{"compound": "Mg2HfO4", "space_group": "C2/m", "system": "interstitial Hf", "method": "r²SCAN with HSE06 band edges", "remark": "further charges may be stable", "transition level below conduction band (+4/+3) [eV]": 1.73, "transition level above valence band (+3/+2) [eV]": 4.61, "transition level below conduction band (+3/+2) [eV]": 0.88}
{"compound": "MgZnO2", "space_group": "P3m1", "system": "Zn vacancy", "method": "HSE06", "transition level below conduction band (+2/0) [eV]": 3.13, "transition level above valence band (0/-1) [eV]": 0.96, "transition level below conduction band (0/-1) [eV]": 2.57, "transition level above valence band (-1/-2) [eV]": 1.75, "transition level below conduction band (-1/-2) [eV]": 1.78}
{"compound": "Y3ScO6", "space_group": "Ia-3", "system": "interstitial Y", "method": "r²SCAN with HSE06 band edges", "remark": "further charges may be stable", "transition level below conduction band (+3/+2) [eV]": 1.94, "transition level above valence band (+2/+1) [eV]": 4.30, "transition level below conduction band (+2/+1) [eV]": 1.06}
{"compound": "CdGaAsS", "space_group": "R3m", "system": "S antisite on the As site", "method": "r²SCAN with HSE06 band edges", "transition level below conduction band (+1/0) [eV]": 0.01}
{"compound": "Sr3WO6", "space_group": "R-3", "system": "N atom occupying an O lattice site, 18f site at (0.03, 0.17, 0.9)", "method": "r²SCAN with HSE06 band edges", "remark": "further charges may be stable", "transition level below conduction band (+3/+2) [eV]": 4.66, "transition level above valence band (+2/0) [eV]": 1.69, "transition level below conduction band (+2/0) [eV]": 3.05, "transition level above valence band (0/-1) [eV]": 1.83, "transition level below conduction band (0/-1) [eV]": 2.91}